| crystal | space group | case | functional | remark | result |
|---|---|---|---|---|---|
| Pd7AuSe2 | I4/mmm | - | r2SCAN | - | bare conduction-electron plasma energy E_p 4.15 eV; unscreened plasma energy (minimum over polarisation directions) 3.74 eV; LSPR quality factor −ε′/ε″ (λ = 633 nm) 0.18; absorptance averaged over the solar spectrum in the opaque limit 38 %; luminous transmittance of a 10 nm thick film 24 %; spectral width of the indefinite-permittivity range 0.00 eV |
| Sc1 Zr5 | P-62m | - | r2SCAN | metallic, and in good metals electrons carry most of the heat | ratio of bulk to shear moduli (K/G) 1.90; longitudinal sound velocity 5.05 km/s; transverse wave speed c_T 2.81 km/s; Debye sound velocity v_D 3.13 km/s; Debye temperature 325 K; minimal lattice thermal conductivity (k_min) 0.72 W/m-K |
| (11-21)-oriented hexagonal copper(I) phosphide surface | - | a different cut | r2SCAN+rVV10 | - | specific surface energy 1.1 J/m² |
| As1 Li1 Ru1 Zr1 | F-43m | constrained to the LiZrRuSb lattice | r2SCAN | - | mean nearest-neighbour (NN) spacing 2.780 Å; average nearest-neighbor distance at the 8-coordinate As site 2.780 Å |